[r2SCAN with spin–orbit coupling] SrSnSe₂ [Cm, monoclinic] (remark: The undoped crystal's own electrons and holes change the coefficient by 10 μV/K or more up to 10¹⁸ per cm³ at 600 K and up to 10¹⁹ at 900 K, and the second set's often at heavier doping and lower temperature too. Those values hang on the gap, and on giving electrons and holes the same relaxation time. r2SCAN usually makes a gap too narrow. HSE06 gives these bands a gap of 0.62 eV): Seebeck coefficient α without doping (third most conductive axis, T = 300 K) = 423 μV/K, Seebeck coefficient α without doping (third most conductive axis, T = 600 K) = 286 μV/K, Seebeck coefficient α without doping (third most conductive axis, T = 900 K) = 205 μV/K
[r²SCAN] Fe₂SeS₃ [Pm, monoclinic]: shear modulus = 124 GPa, Young's modulus of elasticity = 289 GPa, Poisson coefficient = 0.17, ρ = 5.58 g cm⁻³, bulk modulus of elasticity = 145 GPa, universal anisotropy index (5G_V/G_R + K_V/K_R − 6) = 0.22
[v2-sregTM] Pt₅S₃Se₆Te [P3m1, trigonal], +0.75% biaxial strain in the (0001) plane: near-Fermi-level density of states (DOS, window half-width ≈ 0.4 eV) = 0.266 states/eV per atom
[r²SCAN] Ca₅Ga₂N₄ [Cmce, orthorhombic], at 600 K: Λ_median of heat-carrying phonons = 17 nm, median group speed of heat-conducting phonon modes = 3.4 km s⁻¹, median heat-carrier lifetime = 5.0 ps
[r²SCAN] Zr₄InAsN₂ [P-6m2, hexagonal]: CIELAB lightness L* = 77, a* coordinate in CIELAB color space = 3, b* (CIELAB color) = 0.00, CIELAB chroma = 3
[r2SCAN with spin–orbit coupling] Fr₂(NH₃)H₂ [Cm, monoclinic]: spin-splitting energy ΔE (VB) = 13 meV, spin-splitting parameter α of the valence band = 0.19 eV Å, conduction band spin-splitting energy = 53 meV
[r2SCAN+rVV10] C22H27CoO6Ti [P1]: average Bader volume per Ti atom = 8.3 Å^3, average Bader volume per Co atom = 13.5 Å^3, average Bader volume per H atom = 6.5 Å^3, average Bader volume per C atom = 10.2 Å^3, average Bader volume per O atom = 17.1 Å^3
[DD-RSH-CAM] ScPS₂Se₂ [C2, monoclinic]: calculated direct gap E_g,dir = 2.297 eV